Computed values

ordered Cd0.25Hg0.75Te (No. 215) by r2SCANh (remark: doubtful: it includes the strain energy of another functional's geometry) -> excess enthalpy over a mechanical mixture of F-43m CdTe and F-43m HgTe 8.254 meV atom⁻¹